Simulation summary

| crystal | space group | functional | volume [Å³/atom] |
|---|---|---|---|
| rhombohedral ZnSnAsSb | R3m, No. 160 | TM | 27.5 |
| KSnTe2 | I4/mcm | r2SCAN meta-GGA | 35.3 |
| orthorhombic manganese palladium oxide Mn2PdO6 | Pnnm, No. 58 | r2SCAN+U | 9.6 |
| monoclinic potassium thorium bromide K2ThBr8 | C2/m, No. 12 | r2SCAN+rVV10 | 38.7 |